Computed values

With r2SCAN, we obtain for TaMo3 (Immm) a cell volume V of 129.1 Å³, a number of formula units Z of 2 and a volume per atom of 16.14 Å³.